Simulation summary

[r²SCAN] orthorhombic TaCoP [#62], wavelength: 633, thickness: 10: b* color value (+ yellow, − blue) = 1, CIELAB chroma = 3, integrated solar absorptance A_sol of an optically flat surface = 46 %, light transmittance τv of a layer of thickness 10 nm under daylight illumination = 20 %, hyperbolic bandwidth = 0.00 eV, difference in reflectivity between polarization directions at a wavelength of 633 nm = 6 points
[r²SCAN+rVV10] tetragonal KIn2PS2 [#115]: E_f = -0.85 eV/atom
[r²SCAN] monoclinic KAuF4 [#9]: magnetization M = 0.00 μB/atom
[r²SCAN] rhombohedral TaNbMoC2 [#160]: lowest optical phonon frequency at Γ (imaginary shown as negative) = 105.5 cm^-1
[HSE06@PBE] monoclinic SnSi2O6 [#15], (0 0 1)-oriented surface, t_film = 10.2 Å: computed Eg = 3.04 eV
[r²SCAN+rVV10] monoclinic Ba(OH)2 [#4]: computed Eg = 5.22 eV
[r²SCAN+rVV10] monoclinic SbAsO3 [#9]: ε(0) = 8.3
[vdW-DF-cx] trigonal Pt3Se4Te2 [#156], sheet, 2 monolayers: cleaving energy = 0.60 J m⁻²